compound, space group, functional, remark, result
Ti3Sn, Cmcm, DFT (PBE), -, volume of the conventional unit cell (Z = 4) 288.3 Å³
ordered Zr0.5Ti0.5NH, P4mm, PET-MAD-S 1.6 (machine-learned potential), -, volume of the conventional unit cell (6 atoms) 64.30 Å³
Fe2SSe, P4mm, r²SCAN+rVV10, doubtful, volume of the conventional unit cell 67.83 Å³; number of formula units Z 1
ordered Ta0.5Nb0.5W0.5Mo0.5, F-43m, DFT (PBEsol), -, volume of the conventional unit cell 262.6 Å³; number of atoms in the cell 16; volume per atom 16.41 Å³
NiTeSe5, P1, r²SCAN+rVV10, -, volume of the conventional unit cell 158.6 Å³; number of atoms in the cell 7; volume per atom 22.66 Å³
ScNbO4, P-4m2, DFT (PBE), -, volume of the conventional unit cell (6 atoms) 65.12 Å³; volume per atom 10.85 Å³
Mg2GaPN4, Pmn21, r²SCAN+D4+SOC, -, volume of the conventional unit cell 174.0 Å³; number of atoms in the cell 16
gadolinium ruthenium phosphide Gd5Ru19P12, P-62m, DFT (r2SCAN), -, volume of the conventional unit cell 535.7 Å³; number of atoms in the cell 36
LiBaTeF, P4/nmm, DFT (r2SCAN), -, volume of the conventional unit cell 198.5 Å³; number of formula units Z 2
sodium ruthenium mercury arsenide NaRuHgAs, P4/nmm, DFT (PBEsol), -, volume of the conventional unit cell 168.3 Å³; number of formula units Z 2
Ag3ClBr2, P-3m1, DFT (r2SCAN), -, volume of the conventional unit cell (Z = 1) 139.3 Å³; volume per atom 23.21 Å³
indium aluminum arsenide In3AlAs4, P3m1, DFT (PBEsol), -, volume of the conventional unit cell 214.1 Å³; number of formula units Z 1